{"compound": "monoclinic wolframite-type CuO4W", "method": "r²SCAN+U", "energy gain of the lowest magnetic state found (collinear or noncollinear) over the trial's own order [meV per magnetic atom]": 0.0, "noncollinear stabilization energy with the crystal structure held fixed [meV per magnetic atom]": 0.0, "energy lowering from the most stable collinear to a non-collinear spin structure [meV per magnetic atom]": 0.0, "E(lowest coplanar or collinear) − E(noncoplanar) [meV per magnetic atom]": 0.0, "energy of the FM state above the lowest magnetic order (collinear or noncollinear) [meV per magnetic atom]": 9, "net magnetization μ₀M with unconstrained spin directions [T]": 0.00}